DFT-PBEsol predicts that MoPAs (C2/m, No. 12) has a bulk modulus of 178 GPa.
DFT (r2SCAN) predicts that Ir$_{5}$FeSc$_{2}$B$_{2}$ (P4/mbm, No. 127) has a log moment slope with log volume of 0.39 and a hydrostatic bulk modulus of 250 GPa.
DFT (r2SCAN) predicts that interfacial aluminum impurity on silicon lattice sites, PtSi(001) on Si(001) (0.84×10¹⁴ cm⁻²) (remark: the Fermi level reaches a band edge; an idealized interface; this method failed its lab check) has an electron barrier of 0.66 eV and a hole barrier of 0.12 eV.
DFT (r2SCAN) predicts that Ir2Cd3H12 (P1) has a mean Bader charge (Ir) of 0.06 e, a mean Bader charge (Cd) of 0.97 e and a mean Bader charge (H) of -0.25 e.
r2SCAN+rVV10 predicts that raspite (WPbO$_{4}$) has a largest acousto-optic figure of merit for longitudinal sound of 42.93 10⁻¹⁵ s³/kg, a largest Brillouin figure n⁷p²/ρv of 787 10⁻⁹ m² s/kg, a change of the mean refractive index with pressure of 14.97 10⁻³ per GPa and a largest stress-optic coefficient of 25.51 per TPa.
r2SCAN+rVV10 predicts that half-Heusler SnCoTa (F$\bar{4}$3m, No. 216) has a density of 11.59 g/cm³, an energy above competing phases of -129 meV/atom and a cohesive energy of 5.87 eV/atom.
DFT (r2SCAN) gives CuLu$_{3}$O$_{6}$ (P$\bar{1}$, No. 2) a distance to the next valence band of 0.35 eV.
DFT-PBEsol predicts that Au2InSb (P4/mmm) has a volume of 22 Å³ per atom.
DFT (r2SCAN) gives AlAuPr (Pnma, No. 62) (remark: metallic, and in good metals electrons carry most of the heat) an electronic thermal conductivity by Wiedemann Franz at 300 K of 8.5 W/(m K), a bulk over shear modulus of 2.43, a longitudinal sound speed of 3.83 km/s, a transverse sound speed of 1.97 km/s, a mean sound speed of 2.21 km/s, a Debye temperature of 233 K and a minimum lattice thermal conductivity of 0.54 W/(m K).
hybrid DFT (HSE06) gives AgBaSF (P4/nmm, No. 129) a theoretical least direct gap of 2.52 eV and a theoretical band gap with spin-orbit coupling of 2.52 eV.
a learned potential, harmonic, on a structure that the potential relaxed and DFT didn't predicts that Sc3N (R-3m) has a lowest optical phonon at Γ (negative if imaginary) by a learned potential of 59 cm⁻¹, a highest phonon at Γ without the LO shift by a learned potential of 529 cm⁻¹, a lowest phonon among the waves that double the cell (negative if imaginary) by a learned potential of 30 cm⁻¹, a most imaginary phonon (negative, or 0 if there is none) by a learned potential of 0 cm⁻¹, a top of the phonon spectrum by a learned potential of 565 cm⁻¹ and a mean phonon frequency by a learned potential of 278 cm⁻¹.
hybrid DFT (HSE06) gives NbNaO$_{3}$ (P4mm, No. 99) a theoretical band gap of 3.1 eV. Measurements on NbNaO3 (Pbcm) find a band gap of 3.4 eV (photoconductivity).